Formula; Space group; Functional; Result
AgPd3Au2Sn8; Pm; PET-OMat-S (machine-learned potential); "unit cell volume 324.7 Å³; number of atoms in the cell 14"
KTlOSe; Pmm2; PBEsol; "unit cell volume (Z = 1) 108.1 Å³; volume per atom 27.03 Å³"